First-principles data

We ran PBEsol on Sc2IrCu (space group Fm-3m) and found that its conventional cell volume (Z = 4) is 261.5 Å³.

When IrPt (space group R-3m) is calculated with r2SCAN, the conventional cell volume (hexagonal axes, 12 atoms) is 177.0 Å³ and the volume per atom is 14.75 Å³.

When Co3NiGe4 (space group R3) is calculated with LDA, the conventional cell volume (hexagonal axes) is 280.8 Å³, the number of formula units Z is 3 and the volume per atom is 11.70 Å³.

We ran MACE-MPA-0 (machine-learned potential) on Sr3NiAs2O9 (space group P-3m1) and found that its conventional cell volume (Z = 1) is 178.1 Å³.

When triclinic Fe$_2$GaVO$_6$ (space group P1) is calculated with r²SCAN+U, the conventional cell volume (10 atoms) is 110.1 Å³.

We ran r2SCAN on PbSrZr2O6 (space group P4/mmm) and found that its conventional cell volume (10 atoms) is 143.5 Å³.

When tetragonal SrCu$_2$In$_2$ (space group I4/mmm) is calculated with HSE06, the conventional cell volume (10 atoms) is 226.7 Å³.

When Ti2NbVO8 (space group Cmm2) is calculated with PBEsol, the conventional cell volume is 253.6 Å³ and the number of atoms in the cell is 24.

We ran rev-vdW-DF2 on trigonal Mo$_4$ZrS$_{10}$ (space group P-3m1) and found that its conventional cell volume (Z = 1) is 272.8 Å³ and its volume per atom is 18.19 Å³.

When Mg7CuO8 (space group R-3m) is calculated with r2SCAN, the conventional cell volume (hexagonal axes) is 444.2 Å³, the number of formula units Z is 3 and the volume per atom is 9.254 Å³.

We ran HSEsol on trigonal CsKNaSb (space group P-3m1) and found that its conventional cell volume (Z = 2) is 321.8 Å³.

When trigonal La$_3$O$_8$ (space group P-31m) is calculated with r2SCAN, the conventional cell volume is 189.0 Å³ and the number of formula units Z is 1.

When rhombohedral SnN$_3$ (space group R-3m) is calculated with PET-OMAD-S (machine-learned potential), the conventional cell volume (hexagonal axes) is 257.5 Å³, the number of atoms in the cell is 24 and the volume per atom is 10.73 Å³.

When NaCl-type cesium fluoride is calculated with PBEsol, at 300 K with vibrations, on the crystal relaxed again in that, the conventional cell volume is 219.0 Å³ and the number of formula units Z is 4.

We ran r2SCAN on orthorhombic GeSn (space group Pmna) and found that its conventional cell volume is 229.6 Å³ and its number of formula units Z is 4.

When tetragonal Y$_2$Zr$_8$O$_{19}$ (space group P-4m2) is calculated with r2SCAN, the conventional cell volume is 341.6 Å³ and the number of atoms in the cell is 29.